With EV93, we obtain for BaIn2O4 (I41/amd) a one-third of the trace of the high-frequency dielectric tensor of 4.017, an isotropically averaged refractive index n(λ → ∞) of 2.004 and a birefringence (n_e − n_o) of 0.000.